Simulation summary

1. C2 Ta1 W2 (R-3m, no. 166): r2SCAN incompressibility 337 GPa
2. In2 N5 Sc3 (Immm, no. 71): PET-OMAD-S (machine-learned potential) incompressibility 189 GPa
3. Ca3 Mn3 N5 (P-1, no. 2): r2SCAN incompressibility 103 GPa
4. Ni1 Zn4 Zr1 (Pmma, no. 51): r2SCAN incompressibility 123 GPa
5. Cr1 Mo5 (Cmmm, no. 65): r2SCAN incompressibility 243 GPa
6. Ga4 Sc1 Zr1 (Immm, no. 71): r2SCAN incompressibility 103 GPa
7. Co1 In1 Sn1 (Fddd, no. 70): r2SCAN incompressibility 72 GPa
8. P1 Pd5 Sn1 (P4/mmm, no. 123): r2SCAN incompressibility 171 GPa
9. C3 Cr1 Ta3 W2 (P3m1, no. 156): PBEsol incompressibility 286 GPa
10. Ag4 Au1 Pd1 (C2/m, no. 12): r2SCAN incompressibility 123 GPa
11. Sr2Ru2GeN (Immm): r2SCAN incompressibility 93 GPa
12. Al2 Cr1 Zn1 (I-4m2, no. 119): PET-OMat-S (machine-learned potential) incompressibility 135 GPa